Calculated properties

When non-crystalline In$_{25.1}$Sn$_{7.1}$Zn$_{5.1}$Si$_2$O$_{60.8}$ is calculated with r²SCAN+rVV10 (remark: a learned potential made the glass; this method failed its lab check; its conductivities tend to be low), the harmonic (Allen-Feldman) thermal conductivity at 600 K is 0.867 W m⁻¹ K⁻¹.